Simulation summary

Compound  Symmetry  Theory  Remark  Result
TaSe<sub>3</sub>  P2<sub>1</sub>/m, monoclinic  r²SCAN+rVV10  -  magnetic moment 0.00 μB per formula unit
Ni<sub>6</sub>Co<sub>2</sub>YLaB<sub>2</sub>  P6/mmm, hexagonal  r2SCAN  -  magnetic moment per formula unit 0.00 μB
hexagonal WC  -  r2SCAN  -  net moment per formula unit 0.00 μB
Fe<sub>2</sub>K<sub>3</sub>Rb<sub>3</sub>F<sub>12</sub>  Ia-3d, cubic  r²SCAN+U  the magnetic order is undecided  magnetic moment 10.0 μB per formula unit